Calculations on Mo$_{4}$Ta in R$\bar{3}$m, #166 with PET-OMat-S (machine-learned potential) yield a volume of the conventional unit cell (hexagonal axes) of 243.1 Å³ and a number of formula units Z of 3.

Calculations on Li2PtIn in F-43m with MACE-MPA-0 (machine-learned potential) yield a volume of the conventional unit cell of 263.8 Å³ and a number of atoms in the cell of 16.

Calculations on AgCo in P4/mmm, #123 with EAM (force field) yield a volume of the conventional unit cell of 28.59 Å³ and a number of formula units Z of 1.

With r²SCAN+rVV10, we obtain for LaSnTaO6 in Pna21 a volume of the conventional unit cell of 473.4 Å³ and a number of atoms in the cell of 36.

With hybrid DFT (HSE06), we obtain for MoWSi$_{2}$C$_{4}$ in P3m1, #156 a volume of the conventional unit cell (8 atoms) of 90.80 Å³.

With DFT-PBE, we obtain for ordered Ga$_{0.5}$Al$_{0.5}$P in P$\bar{4}$m2, #115 a volume of the conventional unit cell of 168.9 Å³ and a number of atoms in the cell of 8.

With DFT-PBEsol, we obtain for Cd$_{3}$Ag$_{2}$Au$_{4}$ in C2/m, #12 a volume of the conventional unit cell (Z = 2) of 323.5 Å³.

With MACE-MPA-0 (machine-learned potential), we obtain for VTiO$_{4}$ in Pmn2$_{1}$, #31 a volume of the conventional unit cell (Z = 2) of 126.6 Å³.